First-principles data

AgIn₂ with 3 of 16 In atoms replaced by Pb | DFT-r2SCAN | volume change on forming from the elements: -3.18 % | heat of formation: -0.0223 eV/atom | energy above competing phases: 0.0174 eV/atom
Pd₅Al(s) | DFT-r2SCAN | volume change on forming from the elements: -3.07 % | heat of formation: -274.2 kJ/mol | energy above competing phases: -31.8 kJ/mol | Young's modulus: 149 GPa | bulk modulus: 177 GPa | shear modulus: 55 GPa
Pt₂Al₃(s) | DFT-r2SCAN | volume change on forming from the elements: 1.74 % | heat of formation: -525 kJ/mol | energy above competing phases: -28.5 kJ/mol
Au₁₀In₃ with platinum occupying 2 out of 20 gold sites and antimony occupying 1 out of 6 indium sites | DFT-r2SCAN | volume change on forming from the elements: -6.87 % | heat of formation: -0.1308 eV/atom | energy above competing phases: 0.0490 eV/atom